Computed values

| Formula | Space group | Functional | Result |
|---|---|---|---|
| RbMg$_{2}$AsI$_{2}$ | No. 115 | r2SCAN+rVV10 | cell volume V 207.3 Å³; number of atoms in the cell 6 |
| BiAlO3 | R3m | PBE+D3(BJ) | cell volume V (hexagonal axes) 194.4 Å³; number of formula units Z 3 |